Calculated properties

We ran DFT-r2SCAN on Nb2Ni4Zn3 in P-3m1 and found that its colour CIELAB (L*) is 78, its colour CIELAB (a*) is 2, its colour CIELAB (b*) is -2 and its colour CIELAB (C*) is 2.